HSE06 gives a carbon-for-oxygen substitution next to interstitial lithium (C_{O}–Li_{i}) in alpha-quartz silicon dioxide a (0/-) charge transition level above the VBM of 4.33 eV and a (0/-) charge transition level below the CBM of 3.45 eV.
r2SCAN+rVV10 gives a BaPd (010)/Ga3PO7 (11-20) stack a shortest nearest-neighbour distance across the interface of 2.39 Å and an interface dipole barrier of -3.48 eV.
r2SCAN+rVV10 gives C3H9ClOPdS (space group P21/c) a Bader partial charge averaged over Pd sites of 0.42 e, a Bader partial charge averaged over H sites of 0.08 e, a Bader partial charge averaged over C sites of -0.21 e, a Bader partial charge averaged over O sites of -1.34 e, a Bader partial charge averaged over S sites of 1.39 e and a Bader partial charge averaged over Cl sites of -0.56 e.
r2SCAN+rVV10 with HSE06 band edges predicts that monolayer BiOBr on TaN(110) (remark: the sheet didn't stay whole; this method failed a lab check: a barrier's change between two contacts, against spectra) has an n-type barrier height of 0.251 eV and a p-type barrier height of 2.86 eV.
r2SCAN predicts that Zn4CsP3 (space group P4/mmm) (at 300 K) has a median free path of the heat carriers of 13 nm, a κ-weighted median phonon speed of 2.0 km/s and a median τ of heat-carrying phonons of 8.8 ps.
r2SCAN predicts that KHTeOF4 (space group P21) has a C11 of 44.2 GPa, a C12 of 14.2 GPa, a C13 of 15.6 GPa, a C22 of 30.9 GPa, a C23 of 11.3 GPa and a C33 of 34.0 GPa.
r2SCAN+rVV10 predicts that HgCu2GeSeS3 (space group Cm) has a density ρ of 5.86 g/cm3, a formation energy ΔEcp relative to the most competing phases of 26 meV/atom and a crystal binding energy relative to isolated atoms of 3.48 eV per atom.
r2SCAN+rVV10 gives Sr4As3 (space group I-43d) a principal EFG component Vzz at the Sr site of -2.51 ×10²¹ V/m², an asymmetry parameter of the electric field gradient at Sr of 0.00, an unsigned quadrupole coupling constant (QCC) of Sr of 18.5 MHz, a highest nuclear quadrupole resonance frequency of strontium of 3.08 MHz, a principal EFG component Vzz at the As site of 3.77 ×10²¹ V/m² and an asymmetry parameter of the electric field gradient at As of 0.00.
r2SCAN+rVV10 predicts that Ag2ZnGeTe4 (space group I-4) has an average volume per atom of 30.0 Å^3/atom.
r2SCAN gives the (001) surface of KCuAlF6 (space group Pnma) (ending in K over 3 F, from the bulk band edges) a conduction band minimum below the vacuum level of 4.63 eV.
r2SCAN+U predicts that PtCoCa2O6 (space group P-1) has a shear modulus of 50.7 GPa, an E of 138 GPa, a Poisson ratio of 0.36, a density ρ of 6.28 g/cm3, a bulk modulus B of 163 GPa and an A^U of 0.88.
r2SCAN gives Ag2SrO4 (space group I41/a) an electronic dielectric constant of 7.00, an ε_ionic of 3.72, a refractive index (RI) of 2.65, a n_max − n_min of 0.563, a sub-bandgap reflectance of 0.204 and an electronic polarisability of 15.3 Å³ per formula unit.
r2SCAN predicts that Zr3NiIr2Al3 (space group P-62m) has an occupation n_4d per Zr atom of 3.0, a centroid of the occupied Zr 4d PDOS (EF = 0) of -2.76 eV, an occupation n_3d per Ni atom of 8.9, a centroid of the occupied Ni 3d PDOS (EF = 0) of -2.30 eV, an occupation n_5d per Ir atom of 8.0 and a centroid of the occupied Ir 5d PDOS (EF = 0) of -3.28 eV.
r2SCAN+U predicts that manganese sesquioxide (Mn2O3) (space group P-1) has a hull distance of 63 meV/atom and a density ρ of 4.61 g/cm3. Measurements on Mn2O3 (bixbyite, Tl2O3 type, Ia-3) find a density of 5.032 g/cm³ (298 K, X-ray density).
r2SCAN+rVV10 predicts that ZnCaSrSbAs (space group Cmc21) (at 600 K) has a third- to second-order force ratio F3/F2 in percent at classical thermal displacements of 27, a percentage contribution of four-phonon processes to the scattering of heat-carrying phonons of 12 and a coherence contribution to lattice thermal conductivity in percent of 18.
r2SCAN+D3(BJ) predicts that CSe2 (space group Cmce) (remark: without LO-TO splitting) has a highest Γ-point phonon frequency of 1313 cm^-1.